formula & symmetry & system & method & remark & result \\
\hline
Au$_3$Y & Pmmn & - & r2SCAN meta-GGA & - & volume per atom 19.8 Å³/atom \\
Be$_2$MgO$_{10}$Si$_2$Y$_2$ & P2$_1$ & - & r2SCAN meta-GGA & - & magnetization M 0.00 μ_B/atom \\
La$_2$O$_3$–HfO$_2$–Al$_2$O$_3$ glass (27.6 mol% La$_2$O$_3$, 50.7 mol% HfO$_2$, 21.6 mol% Al$_2$O$_3$) & - & - & r2SCAN+rVV10 & a learned potential made the glass & vibrational specific heat (harmonic, T = 500 K) 0.405 J/g·K; vibrational specific heat (harmonic, T = 600 K) 0.419 J/g·K \\
C8H15FN6O4S & P-1 & - & r2SCAN+rVV10 & - & main component V$_{zz}$ of the EFG tensor at S -19.8 ×10²¹ V/m²; S-site field-gradient asymmetry parameter 0.27; absolute value of eQV_zz/h at the sulfur nucleus 33.3 MHz; maximum sulfur nuclear quadrupole resonance (NQR) frequency 16.8 MHz; main component V$_{zz}$ of the EFG tensor at F 28.6 ×10²¹ V/m²; F-site field-gradient asymmetry parameter 0.06 \\
Cd$_3$MgS$_3$Te & P3m1 & fixed MgZn$_3$S$_3$Te cell & HSE06 hybrid DFT & - & computed minimum vertical band gap 0.901 eV \\
Ag2ZnIn2S5 & Cm & electrons & HSE06+SOC & - & Seebeck coefficient α for a doping density of 1e+18/cm³ at 600 K -362 uV/K; Seebeck coefficient α for a doping density of 1e+19/cm³ at 600 K -178 uV/K; Seebeck coefficient α for a doping density of 1e+20/cm³ at 600 K -57 uV/K \\
CoIn$_8$Sc$_2$ & P4/mmm & - & r2SCAN meta-GGA & - & Sc 3d electron count per atom (filled states) 2.0; centre of gravity of the occupied Sc 3d states with respect to the Fermi energy -1.85 eV; Co 3d electron count per atom (filled states) 8.1; centre of gravity of the occupied Co 3d states with respect to the Fermi energy -1.39 eV; In 5s electron count per atom (filled states) 1.1; centre of gravity of the occupied In 5s states with respect to the Fermi energy -5.91 eV \\
NbO$_6$Ta$_2$ & P4$_2$/mnm & - & r2SCAN meta-GGA & - & absolute value of eQV_zz/h at the niobium nucleus 86.7 MHz; maximum niobium nuclear quadrupole resonance (NQR) frequency 13.8 MHz \\